Calculated properties

Formula, Space group, Method, Result
TaVMoCu, F-43m, r²SCAN, unit cell volume (Z = 4) 238.4 Å³
SiC, P4_2/mnm, GFN1-xTB (tight binding), unit cell volume (Z = 4) 94.88 Å³
intermetallic Ti4CuAl8, Cmmm, r²SCAN, unit cell volume (26 atoms) 412.1 Å³
LuZrGe (lutetium zirconium germanide), P4/nmm, r²SCAN, unit cell volume 132.8 Å³; number of formula units Z 2
langasite-type Ba3Zn3P2TeO14, -, PBE, unit cell volume (23 atoms) 344.8 Å³; volume per atom 14.99 Å³
AuTeI, P2_1/c, SCAN, unit cell volume 409.4 Å³; number of atoms in the cell 12; volume per atom 34.12 Å³
intermetallic Y4Ni4Ga, C2/m, r²SCAN, unit cell volume 345.3 Å³; number of atoms in the cell 18; volume per atom 19.18 Å³
Zn3InSi (zinc indium silicide), P3, r²SCAN, unit cell volume (Z = 12) 1102 Å³
MnCo2PtN (manganese cobalt platinum nitride), P4/mmm, r²SCAN, unit cell volume 56.80 Å³; number of atoms in the cell 5
KMn5O10, P21/c, r2SCAN+U, unit cell volume (64 atoms) 945.3 Å³
intermetallic Nb2Ir3, I4/mmm, PET-OMat-S (machine-learned potential), unit cell volume (Z = 2) 163.9 Å³; volume per atom 16.39 Å³
Sn3Ge12Pb, P3m1, r²SCAN, unit cell volume (Z = 1) 418.2 Å³